Calculated properties

| Crystal | Space group | Method | Result |
|---|---|---|---|
| RbIF | I4/mmm | PET-MAD-S 1.6 (machine-learned potential) | unit cell volume (Z = 4) 363.2 Å³; volume per atom 30.27 Å³ |
| Rh2CdSn3 | Fmmm | HSE06 | unit cell volume (24 atoms) 503.3 Å³ |
| germanium(IV) selenide (GeSe2) | Fdd2 | HSE06+D3 | unit cell volume (72 atoms) 2007 Å³ |
| LiPbSi | P6_3/mmc | AM05 | unit cell volume 123.7 Å³; number of formula units Z 2 |
| IrSBr5 | C2 | r2SCAN+rVV10 | unit cell volume 874.2 Å³; number of formula units Z 4; volume per atom 31.22 Å³ |
| SrCoRuGe2 | I-4m2 | r2SCAN+rVV10 | unit cell volume (Z = 2) 181.2 Å³ |
| W5Al2C3 | R-3m | PBEsol | unit cell volume (hexagonal axes, 30 atoms) 378.5 Å³; volume per atom 12.62 Å³ |
| BAsO3 | Pc | r2SCAN | unit cell volume (10 atoms) 144.1 Å³ |
| NbPdAl | I4mm | AM05 | unit cell volume (6 atoms) 91.30 Å³ |
| CaAuZn3 | I4mm | PET-OMat-S (machine-learned potential) | unit cell volume (Z = 2) 200.0 Å³; volume per atom 20.00 Å³ |
| Sc2PuCl6 | C2/m | r2SCAN+rVV10 | unit cell volume 436.0 Å³; number of formula units Z 2 |
| Au3NbSeTe3 | R3m | vdW-DF3-opt1 | unit cell volume (hexagonal axes) 698.4 Å³; number of atoms in the cell 24 |